Calculated properties

At the r2SCAN level, CoMnY2 (Amm2) shows a unit cell volume (Z = 2) of 176.8 Å³.

According to PET-OMAD-S (machine-learned potential), half-Heusler BiPtLu has a unit cell volume of 286.2 Å³ and a number of atoms in the cell of 12.

According to PBEsol, Pt3Zr5 (P-4m2) has a unit cell volume of 148.6 Å³, a number of formula units Z of 1 and a volume per atom of 18.58 Å³.

At the r2SCAN level, Ga8SiO14 (Pmc21) shows a unit cell volume (46 atoms) of 577.3 Å³.

According to r2SCAN-L, LuBiV2O8 (I-4) has a unit cell volume (24 atoms) of 290.9 Å³ and a volume per atom of 12.12 Å³.

According to r2SCAN, Co2Sc2Ge3 (Cmcm) has a unit cell volume of 434.7 Å³, a number of formula units Z of 4 and a volume per atom of 15.53 Å³.

At the rev-vdW-DF2 level, GaB3N2Sb2 (Pmm2) shows a unit cell volume of 131.7 Å³ and a number of formula units Z of 1.

According to r2SCAN, Ni7Nb (P-6m2) has a unit cell volume (8 atoms) of 89.96 Å³.